Bi1 Na1 O3 Sr1 (space group No. 9) / HSE / calculated minimum direct energy gap: 3.91 eV
C1 Cd1 Se3 (space group No. 167) / GGA-PBEsol (remark: doubtful) / ⟨ε_∞⟩: 11.91 / directionally averaged long-wavelength refractive index: 3.451